Computed values

formula & space group & theory & calculated E$_{gap}$ [eV] \\
\hline
CrAcTeO$_{6}$ & P312 & HSE & 4.1 \\
Zn$_{3}$CaSe$_{4}$ & Pm & WC & 1.1 \\
C$_{12}$H$_{6}$N$_{2}$O$_{2}$S$_{2}$ & P2$_{1}$/c & rVV10 & 1.0 \\
Ag2Au2SeS & Pm & GW (G0W0@r2SCAN) & 1.4 \\
SiTe2 & Fdd2 & HSE & 1.8 \\
SrCaHgF6 & Imm2 & PBEsol+D3(BJ) & 3.1 \\
C16H15F6N2P & P-1 & r2SCAN+rVV10 & 4.0 \\
PbMnSc & Pnma & r²SCAN & 0.0 \\
Cu$_{3}$AgNa$_{2}$O$_{6}$ & C2/m & r2SCAN+U & 0.0 \\
CsMgPuS3 & Cmcm & HSE & 3.1 \\
In$_{2}$FeBiO$_{6}$ & R3 & r2SCAN+U & 2.1 \\
AlIn$_{3}$Cs$_{4}$Te$_{8}$ & Cc & HSE & 2.3 \\